Task: estimate the DFT (r2SCAN) result for the (01$\bar{1}$2) surface plane of VW$_4$ (No. 166).
Answer: surface energy 3.75 J/m2

Q: What does DFT (r2SCAN) give for the (112) surface plane of Ca$_5$Si$_2$N$_6$ (No. 15)?
A: The surface energy is 1.23 J/m2.

Q: What does hybrid DFT (HSE06) give for the (100) surface plane of LaZr$_2$Ir$_2$ (No. 139) (4.5 Å film) (remark: doubtful: it includes the strain energy of another functional's geometry)?
A: The surface energy is 1.47 J/m2.

Q: What does DFT (r2SCAN) give for the (301) surface plane of Co$_8$Zn (No. 139)?
A: The surface energy is 2.20 J/m2.